Simulation summary

We ran r2SCAN+rVV10 on C$_{5}$HN$_{9}$O$_{4}$ in P2$_{1}$/c, No. 14 and found that its EFG V$_{zz}$ (H) is 2.17 ×10²¹ V/m², its hydrogen electric field gradient (EFG) asymmetry parameter is 0.23, its modulus of the hydrogen nuclear quadrupole coupling e²Qq/h is 0.150 MHz and its highest H NQR frequency is 0.121 MHz.

When Ru$_{2}$K$_{4}$H$_{7}$P$_{4}$O$_{18}$ in P2$_{1}$/c, No. 14 is calculated with r2SCAN, the EFG V$_{zz}$ (Ru) is 1.92 ×10²¹ V/m², the ruthenium electric field gradient (EFG) asymmetry parameter is 0.11, the modulus of the ruthenium nuclear quadrupole coupling e²Qq/h is 21.3 MHz and the highest Ru NQR frequency is 6.38 MHz.

We ran r2SCAN on CrHfGe in I4/mmm, No. 139 and found that its EFG V$_{zz}$ (Hf) is -5.50 ×10²¹ V/m², its hafnium electric field gradient (EFG) asymmetry parameter is 0.00, its modulus of the hafnium nuclear quadrupole coupling e²Qq/h is 448 MHz, its highest Hf NQR frequency is 96.1 MHz, its EFG V$_{zz}$ (Cr) is -1.49 ×10²¹ V/m² and its chromium electric field gradient (EFG) asymmetry parameter is 0.23.

When Th2RuIr3Si4 in P-4m2 is calculated with r2SCAN, the EFG V$_{zz}$ (Th) is 11.3 ×10²¹ V/m², the thorium electric field gradient (EFG) asymmetry parameter is 0.16, the modulus of the thorium nuclear quadrupole coupling e²Qq/h is 851 MHz, the highest Th NQR frequency is 254 MHz and the ruthenium electric field gradient (EFG) asymmetry parameter is 0.00.

When AgYCaTe$_{3}$ in P2$_{1}$/m, No. 11 is calculated with r2SCAN+rVV10, the EFG V$_{zz}$ (Y) is 1.47 ×10²¹ V/m² and the yttrium electric field gradient (EFG) asymmetry parameter is 0.82.

When RhSc$_{3}$Si$_{3}$ in C2/m, No. 12 is calculated with r2SCAN, the EFG V$_{zz}$ (Rh) is 4.03 ×10²¹ V/m² and the rhodium electric field gradient (EFG) asymmetry parameter is 0.77.

When Ga$_{3}$PdY$_{3}$Ge$_{2}$ in P-62m, No. 189 is calculated with r2SCAN, the EFG V$_{zz}$ (Y) is -1.95 ×10²¹ V/m², the yttrium electric field gradient (EFG) asymmetry parameter is 0.09, the EFG V$_{zz}$ (Pd) is -1.32 ×10²¹ V/m², the palladium electric field gradient (EFG) asymmetry parameter is 0.00, the modulus of the palladium nuclear quadrupole coupling e²Qq/h is 21.0 MHz and the highest Pd NQR frequency is 6.30 MHz.

When Mo$_{2}$ScBi$_{3}$O$_{12}$ in C2/c, No. 15 is calculated with r2SCAN, the EFG V$_{zz}$ (Sc) is -4.17 ×10²¹ V/m², the scandium electric field gradient (EFG) asymmetry parameter is 0.04, the modulus of the scandium nuclear quadrupole coupling e²Qq/h is 22.2 MHz, the highest Sc NQR frequency is 4.76 MHz, the EFG V$_{zz}$ (Mo) is 4.59 ×10²¹ V/m² and the molybdenum electric field gradient (EFG) asymmetry parameter is 0.59.

We ran r2SCAN on AuPd$_{6}$Ge in P4/mmm, No. 123 and found that its EFG V$_{zz}$ (Ge) is -1.91 ×10²¹ V/m², its germanium electric field gradient (EFG) asymmetry parameter is 0.00, its modulus of the germanium nuclear quadrupole coupling e²Qq/h is 9.04 MHz and its highest Ge NQR frequency is 1.51 MHz.

We ran r2SCAN on Sn$_{2}$Pt$_{4}$YGd in P-6m2, No. 187 and found that its EFG V$_{zz}$ (Sn) is 17.9 ×10²¹ V/m² and its tin electric field gradient (EFG) asymmetry parameter is 0.00.

We ran r2SCAN on IrRuSrGe$_{2}$ in I-4m2, No. 119 and found that its EFG V$_{zz}$ (Sr) is -7.46 ×10²¹ V/m², its strontium electric field gradient (EFG) asymmetry parameter is 0.00, its modulus of the strontium nuclear quadrupole coupling e²Qq/h is 55.0 MHz, its highest Sr NQR frequency is 9.17 MHz and its ruthenium electric field gradient (EFG) asymmetry parameter is 0.00.

When Sc$_{4}$COS$_{2}$ in P2/m, No. 10 is calculated with r2SCAN, the EFG V$_{zz}$ (C) is 0.14 ×10²¹ V/m², the carbon electric field gradient (EFG) asymmetry parameter is 0.66, the EFG V$_{zz}$ (O) is 1.01 ×10²¹ V/m², the oxygen electric field gradient (EFG) asymmetry parameter is 0.61, the modulus of the oxygen nuclear quadrupole coupling e²Qq/h is 0.625 MHz and the highest O NQR frequency is 0.176 MHz.

When K6IBr5 in C2/m is calculated with r2SCAN+rVV10, the EFG V$_{zz}$ (I) is -0.38 ×10²¹ V/m², the iodine electric field gradient (EFG) asymmetry parameter is 0.01, the modulus of the iodine nuclear quadrupole coupling e²Qq/h is 6.38 MHz and the highest I NQR frequency is 1.91 MHz.

We ran r2SCAN on MnMg$_{2}$B$_{6}$ in Pbam, No. 55 and found that its EFG V$_{zz}$ (Mn) is 5.10 ×10²¹ V/m², its manganese electric field gradient (EFG) asymmetry parameter is 0.38, its modulus of the manganese nuclear quadrupole coupling e²Qq/h is 40.7 MHz and its highest Mn NQR frequency is 11.9 MHz.

We ran r2SCAN on In$_{5}$Au$_{4}$La in C2/m, No. 12 and found that its EFG V$_{zz}$ (La) is 3.30 ×10²¹ V/m², its lanthanum electric field gradient (EFG) asymmetry parameter is 0.27, its modulus of the lanthanum nuclear quadrupole coupling e²Qq/h is 16.4 MHz and its highest La NQR frequency is 3.50 MHz.

We ran r2SCAN+rVV10 on BiCaCsO$_{3}$ in P2$_{1}$/m, No. 11 and found that its EFG V$_{zz}$ (Cs) is 10.5 ×10²¹ V/m², its cesium electric field gradient (EFG) asymmetry parameter is 0.67, its modulus of the cesium nuclear quadrupole coupling e²Qq/h is 0.869 MHz, its highest Cs NQR frequency is 0.177 MHz, its EFG V$_{zz}$ (Ca) is -3.03 ×10²¹ V/m² and its calcium electric field gradient (EFG) asymmetry parameter is 0.70.

We ran r2SCAN on Zn$_{3}$Pd$_{2}$Ni$_{2}$ in R-3m, No. 166 and found that its EFG V$_{zz}$ (Ni) is 0.05 ×10²¹ V/m², its modulus of the nickel nuclear quadrupole coupling e²Qq/h is 0.179 MHz, its EFG V$_{zz}$ (Pd) is -2.06 ×10²¹ V/m² and its palladium electric field gradient (EFG) asymmetry parameter is 0.00.

When Au$_{3}$Rb$_{2}$FrSb$_{2}$ in R-3m, No. 166 is calculated with r2SCAN+rVV10, the EFG V$_{zz}$ (Fr) is -10.4 ×10²¹ V/m², the francium electric field gradient (EFG) asymmetry parameter is 0.00, the EFG V$_{zz}$ (Rb) is 3.08 ×10²¹ V/m², the rubidium electric field gradient (EFG) asymmetry parameter is 0.00, the modulus of the rubidium nuclear quadrupole coupling e²Qq/h is 9.95 MHz and the highest Rb NQR frequency is 4.97 MHz.

We ran r2SCAN on RuScYSi$_{2}$ in I-4m2, No. 119 and found that its EFG V$_{zz}$ (Y) is -1.97 ×10²¹ V/m², its yttrium electric field gradient (EFG) asymmetry parameter is 0.00, its EFG V$_{zz}$ (Sc) is 2.05 ×10²¹ V/m², its scandium electric field gradient (EFG) asymmetry parameter is 0.00, its modulus of the scandium nuclear quadrupole coupling e²Qq/h is 10.9 MHz and its highest Sc NQR frequency is 2.34 MHz.

We ran r2SCAN on Ga$_{2}$Pd$_{2}$MgLa in P-3m1, No. 164 and found that its EFG V$_{zz}$ (La) is 0.52 ×10²¹ V/m², its lanthanum electric field gradient (EFG) asymmetry parameter is 0.00, its modulus of the lanthanum nuclear quadrupole coupling e²Qq/h is 2.58 MHz, its highest La NQR frequency is 0.553 MHz, its EFG V$_{zz}$ (Mg) is 1.81 ×10²¹ V/m² and its magnesium electric field gradient (EFG) asymmetry parameter is 0.00.

When PaCuGeO in P4/nmm is calculated with r2SCAN, the EFG V$_{zz}$ (Cu) is 0.28 ×10²¹ V/m², the copper electric field gradient (EFG) asymmetry parameter is 0.00, the modulus of the copper nuclear quadrupole coupling e²Qq/h is 1.48 MHz, the highest Cu NQR frequency is 0.742 MHz, the EFG V$_{zz}$ (Ge) is 3.03 ×10²¹ V/m² and the germanium electric field gradient (EFG) asymmetry parameter is 0.00.

We ran r2SCAN on Cu3VTe3S in R3m and found that its EFG V$_{zz}$ (Cu) is -1.51 ×10²¹ V/m², its copper electric field gradient (EFG) asymmetry parameter is 0.03, its modulus of the copper nuclear quadrupole coupling e²Qq/h is 8.05 MHz, its highest Cu NQR frequency is 4.03 MHz, its EFG V$_{zz}$ (V) is -1.50 ×10²¹ V/m² and its vanadium electric field gradient (EFG) asymmetry parameter is 0.00.

We ran r2SCAN on marcasite-type ruthenium diantimonide and found that its EFG V$_{zz}$ (Ru) is 14.4 ×10²¹ V/m², its ruthenium electric field gradient (EFG) asymmetry parameter is 0.83, its modulus of the ruthenium nuclear quadrupole coupling e²Qq/h is 160 MHz, its highest Ru NQR frequency is 43.6 MHz, its EFG V$_{zz}$ (Sb) is -25.2 ×10²¹ V/m² and its antimony electric field gradient (EFG) asymmetry parameter is 0.67.

We ran r2SCAN on ZnCu$_{2}$Ti in P4/mmm, No. 123 and found that its EFG V$_{zz}$ (Ti) is 1.67 ×10²¹ V/m², its titanium electric field gradient (EFG) asymmetry parameter is 0.00, its modulus of the titanium nuclear quadrupole coupling e²Qq/h is 9.99 MHz, its highest Ti NQR frequency is 2.14 MHz, its EFG V$_{zz}$ (Cu) is -0.83 ×10²¹ V/m² and its copper electric field gradient (EFG) asymmetry parameter is 0.00.